Computed values

CaPt2Si (Pnma)
functional: r2SCAN
energy above hull: 50 meV/atom
cohesive energy: 5.56 eV/atom
states at Fermi level: 0.31 per eV per atom
unenhanced Sommerfeld coefficient: 2.88 mJ/(mol K²)
density: 10.88 g/cm³
formation energy with spin-orbit coupling: -0.997 eV/atom

CuMn2O4 (I41/amd)
functional: r2SCAN
energy above hull: 28 meV/atom
cohesive energy: 4.81 eV/atom
states at Fermi level: 0.47 per eV per atom
unenhanced Sommerfeld coefficient: 7.77 mJ/(mol K²)
density: 5.50 g/cm³
lab value: CuMn2O4 (Fd-3m): density = 5.01 g/cm³

YSc2Rh3 (P4/mmm)
functional: r2SCAN
energy above hull: 25 meV/atom
cohesive energy: 5.73 eV/atom
states at Fermi level: 0.35 per eV per atom
unenhanced Sommerfeld coefficient: 4.98 mJ/(mol K²)
density: 7.65 g/cm³

LaY3Ag4 (P4/mmm)
functional: r2SCAN
energy above hull: 4 meV/atom
cohesive energy: 3.78 eV/atom
states at Fermi level: 0.64 per eV per atom
unenhanced Sommerfeld coefficient: 12.08 mJ/(mol K²)
density: 7.03 g/cm³